{"formula": "Sr2CuSi", "sg": "R3m", "xc": "r2SCAN meta-GGA", "shear modulus [GPa]": 12, "Young's modulus [GPa]": 32}
{"formula": "NbNiRuCu", "sg": "Pmmm", "xc": "r2SCAN meta-GGA", "shear modulus [GPa]": 102, "Young's modulus [GPa]": 266, "Poisson ratio": 0.31, "density [g/cm³]": 9.94, "hydrostatic bulk modulus [GPa]": 229, "universal anisotropy index": 0.73}
{"formula": "LiSrAlF6", "sg": "P-31c", "xc": "r2SCAN meta-GGA", "shear modulus [GPa]": 31.9, "Young's modulus [GPa]": 82.4, "Poisson ratio": 0.29, "density [g/cm³]": 3.43, "hydrostatic bulk modulus [GPa]": 65.9, "universal anisotropy index": 1.8, "experiment": "Young's modulus = 109 GPa (trigonal, 300 K), density = 3.45 g/cm³ (trigonal, 300 K)"}
{"formula": "Mn4Fe3Al", "sg": "R-3m", "xc": "r2SCAN meta-GGA", "shear modulus [GPa]": 43, "Young's modulus [GPa]": 108}
{"formula": "Hf2Zr2Pd", "sg": "C2/m", "xc": "r2SCAN meta-GGA", "shear modulus [GPa]": 39.2, "Young's modulus [GPa]": 106, "Poisson ratio": 0.35, "density [g/cm³]": 10.3, "hydrostatic bulk modulus [GPa]": 116, "universal anisotropy index": 1.7}
{"formula": "V6SiAs", "sg": "Pm-3", "xc": "r2SCAN meta-GGA", "shear modulus [GPa]": 96.7, "Young's modulus [GPa]": 251, "Poisson ratio": 0.30, "density [g/cm³]": 6.56, "hydrostatic bulk modulus [GPa]": 207, "universal anisotropy index": 0.01}
{"formula": "NiMoN2", "sg": "R3m", "xc": "r2SCAN meta-GGA", "shear modulus [GPa]": 155, "Young's modulus [GPa]": 394}
{"formula": "Zr3Pd4", "sg": "R-3", "xc": "r2SCAN meta-GGA", "shear modulus [GPa]": 31.7, "Young's modulus [GPa]": 89.0, "Poisson ratio": 0.41, "density [g/cm³]": 9.19, "hydrostatic bulk modulus [GPa]": 156, "universal anisotropy index": 0.48}
{"formula": "Ti2MoFe5B2", "sg": "P4/mbm", "xc": "r2SCAN meta-GGA", "shear modulus [GPa]": 169, "Young's modulus [GPa]": 421, "Poisson ratio": 0.24, "density [g/cm³]": 7.66, "hydrostatic bulk modulus [GPa]": 273, "universal anisotropy index": 0.02}
{"formula": "Co2Fe6VO8(PO4)3", "sg": "P1", "xc": "r2SCAN+U", "shear modulus [GPa]": 48, "Young's modulus [GPa]": 128}
{"formula": "Y3Fe2Ge4", "sg": "C2/m", "xc": "r2SCAN meta-GGA", "shear modulus [GPa]": 50.1, "Young's modulus [GPa]": 127, "Poisson ratio": 0.27, "density [g/cm³]": 6.36, "hydrostatic bulk modulus [GPa]": 89.3, "universal anisotropy index": 0.79}
{"formula": "Y5NiRh4", "sg": "P4/mmm", "xc": "r2SCAN meta-GGA", "shear modulus [GPa]": 35.6, "Young's modulus [GPa]": 96.3, "Poisson ratio": 0.35, "density [g/cm³]": 7.68, "hydrostatic bulk modulus [GPa]": 110, "universal anisotropy index": 0.03}
{"formula": "Sc3FeB7", "sg": "Cmcm", "xc": "r2SCAN meta-GGA", "shear modulus [GPa]": 194, "Young's modulus [GPa]": 440, "Poisson ratio": 0.13, "density [g/cm³]": 4.15, "hydrostatic bulk modulus [GPa]": 200, "universal anisotropy index": 0.05}
{"formula": "Cr2ZrSbO8", "sg": "Cmmm", "xc": "r2SCAN+U", "shear modulus [GPa]": 105, "Young's modulus [GPa]": 272, "Poisson ratio": 0.29, "density [g/cm³]": 5.60, "hydrostatic bulk modulus [GPa]": 216, "universal anisotropy index": 1.7}
{"formula": "BaCuCr2O8", "sg": "P-1", "xc": "r2SCAN meta-GGA", "shear modulus [GPa]": 29.5, "Young's modulus [GPa]": 74.3, "Poisson ratio": 0.26, "density [g/cm³]": 4.50, "hydrostatic bulk modulus [GPa]": 47.4, "universal anisotropy index": 1.4}
{"formula": "Ca2Mn3O8", "sg": "C2/m", "xc": "r2SCAN+U", "shear modulus [GPa]": 65, "Young's modulus [GPa]": 169}
{"formula": "RbVP2S7", "sg": "C2", "xc": "r2SCAN+rVV10", "shear modulus [GPa]": 13.9, "Young's modulus [GPa]": 35.0, "Poisson ratio": 0.25, "density [g/cm³]": 2.68, "hydrostatic bulk modulus [GPa]": 21.3, "universal anisotropy index": 2.2}
{"formula": "Cu2CrTe4", "sg": "I-42m", "xc": "r2SCAN+rVV10", "shear modulus [GPa]": 12.2, "Young's modulus [GPa]": 31.8, "Poisson ratio": 0.30, "density [g/cm³]": 6.21, "hydrostatic bulk modulus [GPa]": 26.2, "universal anisotropy index": 0.44}
{"formula": "HfZr3C2", "sg": "P-3m1", "xc": "r2SCAN meta-GGA", "shear modulus [GPa]": 54.3, "Young's modulus [GPa]": 142, "Poisson ratio": 0.31, "density [g/cm³]": 7.69, "hydrostatic bulk modulus [GPa]": 123, "universal anisotropy index": 6.1}
{"formula": "W2Al3Ge", "sg": "P1", "xc": "r2SCAN meta-GGA", "shear modulus [GPa]": 103, "Young's modulus [GPa]": 259, "Poisson ratio": 0.26, "density [g/cm³]": 9.61, "hydrostatic bulk modulus [GPa]": 180, "universal anisotropy index": 0.89}
{"formula": "Cu3CoFe8O16", "sg": "Pmna", "xc": "r2SCAN meta-GGA", "shear modulus [GPa]": 58, "Young's modulus [GPa]": 156}
{"formula": "BaAu2Zn2In", "sg": "P-3m1", "xc": "r2SCAN meta-GGA", "shear modulus [GPa]": 24.8, "Young's modulus [GPa]": 66.1, "Poisson ratio": 0.33, "density [g/cm³]": 9.33, "hydrostatic bulk modulus [GPa]": 63.9, "universal anisotropy index": 0.43}
{"formula": "InGa3N4", "sg": "Cm", "xc": "r2SCAN meta-GGA", "shear modulus [GPa]": 92, "Young's modulus [GPa]": 235}
{"formula": "ZrNi3P2", "sg": "C2/m", "xc": "r2SCAN meta-GGA", "shear modulus [GPa]": 86, "Young's modulus [GPa]": 225}